{"compound": "KMnAs", "space_group": "P4/nmm", "method": "r2SCAN+rVV10", "ΔHf [eV per atom]": -0.69}
{"compound": "antiperovskite La3AlN", "space_group": "Pm-3m", "method": "MACE-MPA-0 (machine-learned potential)", "compression modulus [GPa]": 64}